Simulation summary

Ni-Cu-Al compound NiCuAl3 (space group P3m1) by DFT-PBEsol → electronic density of states near the Fermi level (within about 0.2 eV) 0.198 states/eV per atom, G_Hill 87.68 GPa, VRH Young's modulus 214.8 GPa, elastic stiffness coefficient c11 238.2 GPa, elastic stiffness coefficient c12 81.61 GPa, elastic stiffness coefficient c13 59.51 GPa